[r2SCANh] AuSi31 (space group Cm, No. 8): volume of the conventional unit cell = 1286 Å³, number of formula units Z = 2, volume per atom = 20.10 Å³
[r2SCAN] Y3NiBS7 (space group P6_3, No. 173): conventional cell volume = 458.6 Å³, number of formula units Z = 2
[r2SCAN] zinc silicon diarsenide (space group Pmc2_1, No. 26): cell volume = 171.8 Å³, number of formula units Z = 2
[r2SCAN+D4] calcium silicon nitride (space group Pbca, No. 61): volume of the unit cell (64 atoms) = 765.4 Å³, volume per atom = 11.96 Å³
[r2SCAN] Ti2Te3 (space group R-3, No. 148): cell volume (hexagonal axes) = 760.3 Å³, number of atoms in the cell = 30, volume per atom = 25.34 Å³
[r2SCAN] ScPtF6 (space group P-1, No. 2): unit cell volume = 111.0 Å³, number of atoms in the cell = 8, volume per atom = 13.88 Å³
[r2SCAN] Na4Al2Sc2Te5Se3 (space group Cm, No. 8): volume of the unit cell = 831.9 Å³, number of formula units Z = 2
[r2SCAN] Sc2ZrRh5B2 (space group P4/mbm): cell volume = 281.0 Å³, number of formula units Z = 2
[PBEsol] TaNb2P3 (space group C2, No. 5): cell volume V (Z = 4) = 372.6 Å³
[r2SCAN] Cs2Mg2PAs (space group P4mm, No. 99): unit cell volume = 180.9 Å³, number of formula units Z = 1
[r2SCAN] PdIrGe (space group P6_3mc, No. 186): cell volume V (6 atoms) = 91.59 Å³, volume per atom = 15.27 Å³
[SevenNet-0 (machine-learned potential)] Cs3KH4O4 (space group P1, No. 1): unit-cell volume = 219.6 Å³, number of formula units Z = 1
[PBEsol] Ga3As2Sb (space group Immm, No. 71): cell volume V (12 atoms) = 241.8 Å³
[r2SCAN+rVV10] UZrS4 (space group C2/m): unit cell volume (12 atoms) = 302.6 Å³, volume per atom = 25.22 Å³
[r2SCAN] Ta3W3C5 (space group Cm, No. 8): cell volume V = 250.8 Å³, number of formula units Z = 2, volume per atom = 11.40 Å³
[r2SCAN+U] MnPdO3 (space group R-3, No. 148): cell volume (hexagonal axes, Z = 6) = 319.2 Å³